Simulation summary

| Formula | Symmetry | Case | Method | Result |
|---|---|---|---|---|
| GaCdAgTe2Se | Cc | (100)-plane biaxial strain: +1.5% | PBEsol0 | calculated energy band gap 1.49 eV |
| Ti2PdTe4 | C2/m | - | PBEsol | calculated energy band gap 0.00 eV |
| VNa2CsSe4 | I-42m | - | r2SCAN+rVV10 | E_form -1.13 eV atom⁻¹ |
| InAgBaTe3 | P21/m | - | r2SCAN+rVV10 | K/G 3.68; compressional wave velocity 2.75 km/s; vt 1.23 km/s; Debye sound velocity vD 1.39 km/s; ΘD 126 K; κph,min 0.27 W/mK |